{"formula": "Li₂HfBr₆", "sg": "No. 162", "case": "two-dimensional structure, 1-layer", "xc": "HSE06+D3", "cleavage energy E_cl [J/m^2]": 0.1}
{"formula": "InGa₂Te₂Se", "sg": "No. 8", "case": "two-dimensional structure, 1-layer", "xc": "r2SCAN+D3(BJ)", "cleavage energy E_cl [J/m^2]": 0.3}
{"formula": "ordered HfS₁.₅Se₀.₅", "sg": "No. 6", "case": "two-dimensional structure, 1-layer", "xc": "r2SCAN+D3(BJ)", "cleavage energy E_cl [J/m^2]": 0.3}
{"formula": "BaBi2F12", "sg": "P-1", "case": "sheet, 2 layers", "xc": "r2SCAN+D4", "cleavage energy E_cl [J/m^2]": 0.3}
{"formula": "HgB2C8N8", "sg": "P-3m1", "case": "sheet, 1 layer", "xc": "HSE06+D3", "cleavage energy E_cl [J/m^2]": 0.3}
{"formula": "ZrS₂I₂", "sg": "No. 2", "case": "two-dimensional structure, 1-layer", "xc": "PET-OMAD-S+D3(BJ) (machine-learned potential)", "cleavage energy E_cl [J/m^2]": 0.4}
{"formula": "ordered HfSe₁.₂Te₀.₈", "sg": "No. 8", "case": "two-dimensional structure, 2 monolayers", "xc": "r2SCAN+D3(BJ)", "cleavage energy E_cl [J/m^2]": 0.3}
{"formula": "In3Se4", "sg": "R-3m", "case": "sheet, 2 layers", "xc": "DFT (LDA)", "remark": "doubtful", "cleavage energy E_cl [J/m^2]": 0.2}
{"formula": "H₄NI", "sg": "No. 129", "case": "two-dimensional structure, 2 monolayers", "xc": "DFT (LDA)", "cleavage energy E_cl [J/m^2]": 0.3}
{"formula": "LuHCl", "sg": "No. 166", "case": "two-dimensional structure, 1-layer", "xc": "rVV10", "cleavage energy E_cl [J/m^2]": 0.3}
{"formula": "ordered AgBr₀.₅Cl₁.₅", "sg": "No. 6", "case": "two-dimensional structure, 3 monolayers", "xc": "r2SCAN+D3(BJ)", "cleavage energy E_cl [J/m^2]": 0.3}
{"formula": "GaSnTe", "sg": "No. 166", "case": "two-dimensional structure, 2 monolayers", "xc": "rVV10", "cleavage energy E_cl [J/m^2]": 0.3}
{"formula": "InS", "sg": "R-3m", "case": "sheet, 1 layer", "xc": "PET-MAD-S 1.6+D3(BJ) (machine-learned potential)", "cleavage energy E_cl [J/m^2]": 0.3}
{"formula": "Zr₃TaSe₈", "sg": "No. 166", "case": "two-dimensional structure, 1-layer", "xc": "rVV10", "cleavage energy E_cl [J/m^2]": 0.4}
{"formula": "PdTeO3", "sg": "P21/m", "case": "sheet, 2 layers", "xc": "rVV10", "cleavage energy E_cl [J/m^2]": 0.9}
{"formula": "Mn₂Ga₂Se₅", "sg": "No. 164", "case": "two-dimensional structure, 1-layer", "xc": "rVV10", "remark": "not the ground state", "cleavage energy E_cl [J/m^2]": 0.3}